Computed values

| Crystal | Symmetry | Functional | Result |
|---|---|---|---|
| CaZn4 intermetallic | Cmcm | r2SCAN meta-GGA | Zn 3d orbital occupancy per atom 10; normalized first moment of the occupied Zn 3d projected density of states about EF -7.46 eV |
| BaCaPtGa | Amm2 | r2SCAN meta-GGA | Ba 5p orbital occupancy per atom 6.0; normalized first moment of the occupied Ba 5p projected density of states about EF -14.01 eV; Pt 5d orbital occupancy per atom 9.3; normalized first moment of the occupied Pt 5d projected density of states about EF -3.26 eV; Ga 4s orbital occupancy per atom 1.6; normalized first moment of the occupied Ga 4s projected density of states about EF -6.22 eV |